Calculated properties

[r2SCAN] VFe4 [I4/m]: unscreened free-electron (Drude) plasma energy = 4.45 eV, smallest principal Drude plasma energy ħω_p = 4.14 eV, lowest plasmon excitation energy = 7.17 eV, solar absorptance α_s (opaque) = 42 %, fraction of daylight transmitted by a 10-nm-thick film = 18 %, width of the energy range where the principal components of Re ε differ in sign = 0.00 eV
[r2SCAN] CaMgZn [Pbcm]: unscreened free-electron (Drude) plasma energy = 3.74 eV, smallest principal Drude plasma energy ħω_p = 3.44 eV, lowest plasmon excitation energy = 10.81 eV, −ε′/ε″ (633 nm) = 1.5, solar absorptance α_s (opaque) = 24 %, fraction of daylight transmitted by a 10-nm-thick film = 35 %
[r2SCAN] BaPt2Ga3 [Cmcm]: unscreened free-electron (Drude) plasma energy = 3.49 eV, smallest principal Drude plasma energy ħω_p = 3.38 eV, lowest plasmon excitation energy = 12.52 eV, −ε′/ε″ (633 nm) = 0.12, solar absorptance α_s (opaque) = 43 %, fraction of daylight transmitted by a 10-nm-thick film = 28 %
[r2SCAN] Cu7Si2 [P-3m1]: unscreened free-electron (Drude) plasma energy = 7.71 eV, smallest principal Drude plasma energy ħω_p = 7.23 eV, lowest plasmon excitation energy = 16.21 eV, −ε′/ε″ (633 nm) = 0.32, solar absorptance α_s (opaque) = 30 %, fraction of daylight transmitted by a 10-nm-thick film = 39 %
[r2SCAN] Sr2Pd4InSn3 [P-4m2]: unscreened free-electron (Drude) plasma energy = 4.84 eV, smallest principal Drude plasma energy ħω_p = 3.94 eV, lowest plasmon excitation energy = 11.72 eV, −ε′/ε″ (633 nm) = 1.2, solar absorptance α_s (opaque) = 32 %, fraction of daylight transmitted by a 10-nm-thick film = 45 %
[r2SCAN] PtCuAg2 [P4mm]: unscreened free-electron (Drude) plasma energy = 6.92 eV, smallest principal Drude plasma energy ħω_p = 6.46 eV, −ε′/ε″ (633 nm) = 0.58, solar absorptance α_s (opaque) = 30 %, fraction of daylight transmitted by a 10-nm-thick film = 29 %, width of the energy range where the principal components of Re ε differ in sign = 0.00 eV
[r2SCAN] Au3Zn2Ga2 [C2/m]: unscreened free-electron (Drude) plasma energy = 7.31 eV, smallest principal Drude plasma energy ħω_p = 6.60 eV, lowest plasmon excitation energy = 12.84 eV, −ε′/ε″ (633 nm) = 0.86, solar absorptance α_s (opaque) = 24 %, fraction of daylight transmitted by a 10-nm-thick film = 21 %
[r2SCAN] ScIrSi3 [I4mm]: unscreened free-electron (Drude) plasma energy = 4.07 eV, smallest principal Drude plasma energy ħω_p = 3.88 eV, lowest plasmon excitation energy = 19.04 eV, solar absorptance α_s (opaque) = 41 %, fraction of daylight transmitted by a 10-nm-thick film = 14 %, width of the energy range where the principal components of Re ε differ in sign = 0.00 eV
[r2SCAN] MoNi2Rh [Pmmn]: unscreened free-electron (Drude) plasma energy = 3.65 eV, smallest principal Drude plasma energy ħω_p = 2.78 eV, lowest plasmon excitation energy = 10.61 eV, −ε′/ε″ (633 nm) = 0.01, solar absorptance α_s (opaque) = 33 %, fraction of daylight transmitted by a 10-nm-thick film = 8 %
[r2SCAN] Rh3GaAl2 [P4/mmm]: unscreened free-electron (Drude) plasma energy = 4.88 eV, smallest principal Drude plasma energy ħω_p = 4.68 eV, lowest plasmon excitation energy = 19.92 eV, solar absorptance α_s (opaque) = 48 %, fraction of daylight transmitted by a 10-nm-thick film = 33 %, width of the energy range where the principal components of Re ε differ in sign = 0.00 eV
[r2SCAN] Y2Rh5Al2Sn [P4/mbm]: unscreened free-electron (Drude) plasma energy = 2.72 eV, smallest principal Drude plasma energy ħω_p = 1.39 eV, lowest plasmon excitation energy = 13.36 eV, −ε′/ε″ (633 nm) = 0.11, solar absorptance α_s (opaque) = 43 %, fraction of daylight transmitted by a 10-nm-thick film = 28 %
[r2SCAN+rVV10] Sn3BiAs4 [Cmmm]: unscreened free-electron (Drude) plasma energy = 6.81 eV, smallest principal Drude plasma energy ħω_p = 6.52 eV, lowest plasmon excitation energy = 16.23 eV, −ε′/ε″ (633 nm) = 0.82, solar absorptance α_s (opaque) = 21 %, fraction of daylight transmitted by a 10-nm-thick film = 9 %
[r2SCAN] LaCuGa2Al [I-4m2]: unscreened free-electron (Drude) plasma energy = 4.26 eV, smallest principal Drude plasma energy ħω_p = 3.51 eV, lowest plasmon excitation energy = 13.92 eV, solar absorptance α_s (opaque) = 43 %, fraction of daylight transmitted by a 10-nm-thick film = 20 %, width of the energy range where the principal components of Re ε differ in sign = 0.00 eV
[r2SCAN] CuZnSeS [R3m]: unscreened free-electron (Drude) plasma energy = 3.66 eV, smallest principal Drude plasma energy ħω_p = 3.27 eV, lowest plasmon excitation energy = 1.95 eV, above-plasmon transparency window width = 2.05 eV, solar absorptance α_s (opaque) = 52 %, fraction of daylight transmitted by a 10-nm-thick film = 90 %
[r2SCAN] Nb [P63/mmc]: unscreened free-electron (Drude) plasma energy = 3.14 eV, smallest principal Drude plasma energy ħω_p = 2.85 eV, lowest plasmon excitation energy = 20.32 eV, solar absorptance α_s (opaque) = 36 %, fraction of daylight transmitted by a 10-nm-thick film = 12 %, width of the energy range where the principal components of Re ε differ in sign = 0.00 eV [experiment: Nb (Im-3m): plasma energy 7.91 eV (from infrared Drude fit, optical)]
[r2SCAN] V3Mn4Fe [P4/mmm]: unscreened free-electron (Drude) plasma energy = 3.47 eV, smallest principal Drude plasma energy ħω_p = 2.77 eV, lowest plasmon excitation energy = 9.47 eV, solar absorptance α_s (opaque) = 45 %, fraction of daylight transmitted by a 10-nm-thick film = 24 %, width of the energy range where the principal components of Re ε differ in sign = 0.00 eV
[r2SCAN] LaAg3Ga3 [P21/m]: unscreened free-electron (Drude) plasma energy = 4.04 eV, smallest principal Drude plasma energy ħω_p = 2.96 eV, lowest plasmon excitation energy = 11.95 eV, −ε′/ε″ (633 nm) = 0.21, solar absorptance α_s (opaque) = 37 %, fraction of daylight transmitted by a 10-nm-thick film = 23 %
[r2SCAN] Ba2Zn3AlGe4 [P-4m2]: unscreened free-electron (Drude) plasma energy = 4.53 eV, smallest principal Drude plasma energy ħω_p = 0.94 eV, lowest plasmon excitation energy = 12.45 eV, solar absorptance α_s (opaque) = 44 %, fraction of daylight transmitted by a 10-nm-thick film = 20 %, width of the energy range where the principal components of Re ε differ in sign = 0.70 eV
[r2SCAN] Y4Ru3Au [P4/mmm]: unscreened free-electron (Drude) plasma energy = 4.69 eV, smallest principal Drude plasma energy ħω_p = 4.39 eV, lowest plasmon excitation energy = 11.74 eV, −ε′/ε″ (633 nm) = 0.06, solar absorptance α_s (opaque) = 40 %, fraction of daylight transmitted by a 10-nm-thick film = 33 %
[r2SCAN] V4Si2C [Pbam]: unscreened free-electron (Drude) plasma energy = 3.06 eV, smallest principal Drude plasma energy ħω_p = 2.41 eV, lowest plasmon excitation energy = 20.76 eV, solar absorptance α_s (opaque) = 45 %, fraction of daylight transmitted by a 10-nm-thick film = 19 %, width of the energy range where the principal components of Re ε differ in sign = 0.00 eV
[r2SCAN] Rh2GeBi [Pmc21]: unscreened free-electron (Drude) plasma energy = 3.37 eV, smallest principal Drude plasma energy ħω_p = 2.45 eV, lowest plasmon excitation energy = 18.46 eV, solar absorptance α_s (opaque) = 46 %, fraction of daylight transmitted by a 10-nm-thick film = 21 %, width of the energy range where the principal components of Re ε differ in sign = 0.00 eV
[r2SCAN] Ca3RhAg [Fmmm]: unscreened free-electron (Drude) plasma energy = 3.57 eV, smallest principal Drude plasma energy ħω_p = 3.30 eV, lowest plasmon excitation energy = 8.45 eV, −ε′/ε″ (633 nm) = 0.58, solar absorptance α_s (opaque) = 39 %, fraction of daylight transmitted by a 10-nm-thick film = 40 %
[r2SCAN] Rh2In2Sn [P4/mbm]: unscreened free-electron (Drude) plasma energy = 4.71 eV, smallest principal Drude plasma energy ħω_p = 4.56 eV, lowest plasmon excitation energy = 13.14 eV, −ε′/ε″ (633 nm) = 0.10, solar absorptance α_s (opaque) = 44 %, fraction of daylight transmitted by a 10-nm-thick film = 29 %
[r2SCAN] Mg3RuPd2In3 [P-62m]: unscreened free-electron (Drude) plasma energy = 4.07 eV, lowest plasmon excitation energy = 13.12 eV, −ε′/ε″ (633 nm) = 0.49, solar absorptance α_s (opaque) = 35 %, fraction of daylight transmitted by a 10-nm-thick film = 28 %, width of the energy range where the principal components of Re ε differ in sign = 0.00 eV